Simulation summary

Calculations on orthorhombic Rb7Au5O2 (space group Immm) with DFT (r2SCAN) yield an electronic permittivity of 4.28, an ionic permittivity of 4.93, a refractive index of 2.07, a birefringence of 0.096, a reflectance below the gap of 0.121 and an electronic polarisability of 54.7 Å³ per formula unit.
Calculations on tetragonal MgMnTe2 (space group P-4m2) (element: Mn) with r²SCAN+U+V (U and V by linear response) yield a band gap by r2SCAN+U+V of 3.06 eV.
Calculations on tetragonal CrGeIrO6 (space group P42nm) with r²SCAN+U yield an electrons per atom (filled shells, Cr 3d) of 4.0, a band centre from the valence band top (filled shells, Cr 3d) of -2.66 eV, an electrons per atom (filled shells, Ge 4s) of 0.6, a band centre from the valence band top (filled shells, Ge 4s) of -8.61 eV, an electrons per atom (filled shells, Ge 4p) of 0.9 and a band centre from the valence band top (filled shells, Ge 4p) of -6.02 eV.
With hybrid DFT (HSE06), we obtain for interstitial Ga in Ga3AlN4 (space group Cm) (remark: further charges may be stable) a transition level above valence band (+2/+1) of 2.39 eV, a transition level below conduction band (+2/+1) of 1.34 eV, a transition level above valence band (+1/0) of 3.69 eV and a transition level below conduction band (+1/0) of 0.04 eV.
With r²SCAN+rVV10, we obtain for tetragonal zinc gallium telluride (space group P-42m) a volume of 30 Å³/atom.
Calculations on triclinic Mg7Be8InS16 (space group P1) (gap: own, wavelength: 589, thickness: 500) with DFT (r2SCAN) yield a theoretical height of the onset of absorption above the band gap of 0.29 eV, a theoretical Kane energy of the transition across the least direct gap of 0.04 eV, a refractive index at 589 nm of 2.37 and a birefringence at 589 nm of 0.426.
Calculations on CB electrons in monoclinic BaTi(AsO4)2 (space group C2/m) with r²SCAN+SOC yield a Seebeck coefficient at 300 K (doping 1e+18 per cm³) of -602 μV/K, a Seebeck coefficient at 300 K (doping 1e+19 per cm³) of -404 μV/K, a Seebeck coefficient at 300 K (doping 1e+20 per cm³) of -207 μV/K and a Seebeck coefficient at 300 K (doping 1e+21 per cm³) of -43 μV/K.
With DSH, we obtain for H8N2ClF (space group F-43m) a theoretical smallest direct gap of 9.476 eV.
Calculations on S on Ge's site in Ge4Se3S (space group P-1) (site 2i at 0.24 0.87 0.38) with r²SCAN+rVV10 with HSE06 band edges yield a transition level above valence band (0/-2) of 0.61 eV and a transition level below conduction band (0/-2) of 0.84 eV.
Calculations on an ErSi/Si(110) Schottky junction with DFT (r2SCAN) yield an interface energy of 0.96 J/m².
With PBEsol+SOC, we obtain for tetragonal Ta4NbW (space group P4/mmm) an electron phonon coupling lambda of 0.68, a three lowest branches share of lambda of 27 %, a superconducting temperature of 3.8 K, a superconducting temperature anisotropic of 3.9 K, a superconducting temperature by McMillan's formula of 4.1 K and a superconducting temperature by Allen and Dynes formula of 4.2 K.
With DFT (r2SCAN), we obtain for orthorhombic Sc2MnC3 (space group Pbam) a magnetic moment of 0.0 μB/atom.
Calculations on Ba2MgRh4Sn3 (space group P-4m2) with DFT (r2SCAN) yield a formation energy of -0.6 eV/atom.
Calculations on monoclinic Cs2Ba2NpO6 (space group C2/m) with DFT (r2SCAN) yield a sizes of spin moments (with spin-orbit coupling, Np) of 0.96 μB and a net spin moment (with spin-orbit coupling) of 0.95 μB per formula unit.
Calculations on the F_S defect in orthorhombic Ag2HgSiS4 (space group Pmn21) (site 2a: 0 0.39 0.87) with r²SCAN with HSE06 band edges yield a transition level above valence band (+1/-1) of 1.03 eV and a transition level below conduction band (+1/-1) of 0.62 eV.
Calculations on half-Heusler YAuSn with DFT (r2SCAN) yield a highest polar longitudinal frequency of 169 cm-1.
Calculations on substitutional Sm on the Pd site in monoclinic PdGeO$_4$ (space group No. 12) (chemical potentials set by the host's decomposition products) with r²SCAN+rVV10 with HSE06 band edges yield a formation energy with Fermi level in mid gap of 3.47 eV.
Calculations on rhombohedral SrCd3O4 (space group R-3c) (element: Sr) with harmonic phonons in HSE06 (as a correction to r²SCAN's) yield a lowest optical phonon at Γ (negative if imaginary) by HSE06 of 69 cm⁻¹, a highest phonon at Γ without the LO shift by HSE06 of 546 cm⁻¹, a lowest phonon among the waves that double the cell (negative if imaginary) by HSE06 of 27 cm⁻¹, a most imaginary phonon (negative, or 0 if there is none) by HSE06 of 0 cm⁻¹, a top of the phonon spectrum by HSE06 of 546 cm⁻¹ and a mean phonon frequency by HSE06 of 218 cm⁻¹.
Calculations on Y2ScAs2 (space group P4/mbm) with DFT (r2SCAN) yield a mean field temperature of 105 K, a Curie Weiss temperature of 105 K and a magnon bandwidth of 117 meV.
Calculations on trigonal BaRhTaO6 (space group P312) with DFT (r2SCAN) yield a volume of 15 Å³/atom.
With DFT (r2SCAN), we obtain for orthorhombic Nb6MnRu5 (space group Immm) a states at the Fermi level of 0.79 per eV per atom.
Calculations on triclinic CaLa2Th(BO3)4 (space group P-1) (temperature: 300) with DFT (r2SCAN) yield a lattice thermal conductivity in r2SCAN at 300 K in the best direction of 1.87 W/(m K), a mean lattice thermal conductivity with one isotope of each element at 300 K by the Boltzmann equation in r2SCAN of 1.96 W/(m K), a share of the heat-carrying phonons' scattering that is by four-phonon collisions at 300 K by the Boltzmann equation in r2SCAN of 14.4 %, a free path beyond which half of the heat is carried at 300 K by the Boltzmann equation in r2SCAN of 17.8 nm, a lattice thermal conductivity along a at 300 K by the Boltzmann equation in r2SCAN of 1.78 W/(m K) and a lattice thermal conductivity along b at 300 K by the Boltzmann equation in r2SCAN of 1.75 W/(m K).
With DFT (r2SCAN), we obtain for monoclinic Hf2ZrNiPd3As4 (space group Pm) a field gradient Vzz (Zr) of -3.15 ×10²¹ V/m², a field gradient's asymmetry (Zr) of 0.32, a quadrupole coupling size (Zr) of 13.4 MHz, a highest NQR line (Zr) of 3.94 MHz, a field gradient Vzz (Ni) of -2.47 ×10²¹ V/m² and a field gradient's asymmetry (Ni) of 0.28.
Calculations on orthorhombic Tl2Cu3Se4 (space group Fmmm) with DFT (LDA) yield a theoretical band gap of 0.0 eV.
Calculations on tetragonal CaLa3Zn2 (space group P4/mmm) with DFT (r2SCAN) yield a resistivity times mean free path along worst axis of 131 ×10⁻¹⁶ Ω m² and a spin polarisation of current of -9 %.
With DFT (LDA), we obtain for tetragonal Ga7As6P (space group I-4m2) a hole mass (harmonic mean over directions) of 0.066 m_e.
Calculations on orthorhombic LaPtAlGe (space group Cmcm) (uniaxially strained by +2% along [010]) with DFT (r2SCAN) yield a theoretical band gap of 0.0 eV.
Calculations on AuV3O9 (space group C2/c) with DFT (r2SCAN) yield an electron effective mass of 1.60 m_e.
With hybrid DFT (HSE06), we obtain for the Ge_Si-C_i associate in diamond cubic silicon a net spin moment (charge +1) of 1 μB, a net spin moment (charge 0) of 0 μB and a net spin moment (charge -1) of 1 μB.
With DFT (r2SCAN), we obtain for tetragonal MgHf2Pt2 (space group P4/mbm) a volume of 19 Å³/atom.
Calculations on triclinic YMnGeO5 (space group P-1) with r²SCAN+U yield a theoretical band gap of 1.6 eV.
With DFT (r2SCAN), we obtain for GdSc3O6 (space group P63/m) a density of 4.94 g/cm³, an energy above competing phases of 37 meV/atom and a cohesive energy of 7.11 eV/atom.